[r2SCAN+rVV10] Bi4ZnPr2 (P-4m2, #115): unit cell volume (7 atoms) = 207.8 Å³
[DFT-PBEsol] TiScN2 (P4/mmm, #123): unit cell volume (4 atoms) = 40.61 Å³, volume per atom = 10.15 Å³
[vdW-DF3-opt2] Pd3PtSr2 (R-3m, #166): cell volume (hexagonal axes, Z = 3) = 359.1 Å³, volume per atom = 19.95 Å³
[DFT-r2SCAN] c-Si: unit cell volume (8 atoms) = 161.8 Å³, volume per atom = 20.23 Å³
[DFT-r2SCAN] LuInS2 (R-3m): unit cell volume (hexagonal axes) = 295.0 Å³, number of atoms in the cell = 12, volume per atom = 24.58 Å³
[DFT-PBEsol] double perovskite Ba2NiMoO6 (Fm-3m): unit-cell volume (Z = 4) = 508.1 Å³
[r2SCAN+D4] AuLa (Pnma, #62): unit cell volume = 218.4 Å³, number of formula units Z = 4
[PET-MAD-S 1.6+D3(BJ) (machine-learned potential)] ZnCd2O3 (Cc, #9): volume of the unit cell = 345.6 Å³, number of formula units Z = 4
[DFT-r2SCAN] CoBa2Ge (Cm, #8) (remark: doubtful): conventional cell volume (8 atoms) = 295.8 Å³
[PET-OMat-S (machine-learned potential)] MnKSb (P4/nmm, #129): volume of the unit cell = 185.4 Å³, number of atoms in the cell = 6
[rigid-ion Morse (force field)] TiGeO4 (P21/c): conventional cell volume = 119.1 Å³, number of formula units Z = 2
[DFT-r2SCAN] InMg2SbO6 (R3, #146): cell volume V (hexagonal axes, Z = 3) = 335.7 Å³